{"compound": "tetragonal intermetallic Mn2Co3Ni2Ga", "space_group": "P4mm", "method": "r2SCAN meta-GGA", "net spin moment [μ_B/atom]": 1.72}
{"compound": "ErPd2In", "space_group": "Fm-3m", "method": "r2SCAN meta-GGA", "remark": "4f moments left out", "net spin moment [μ_B/atom]": 0.00}